Calculated properties

Task: estimate the SCAN result for Na2HgBr2Cl2 (space group Cmmm, orthorhombic) (remark: doubtful: the cell and its end members may not have kept one structure).
Answer: ΔE_mix vs. Cmmm Na2HgBr4 and Cmmm Na2HgCl4 -14.55 meV per atom